DFT results

SrFeAl3 in Pm-3m
functional: DFT (r2SCAN)
energy above hull: 96 meV/atom
cohesive energy: 3.63 eV/atom
states at Fermi level: 0.20 per eV per atom
unenhanced Sommerfeld coefficient: 2.35 mJ/(mol K²)
density: 3.77 g/cm³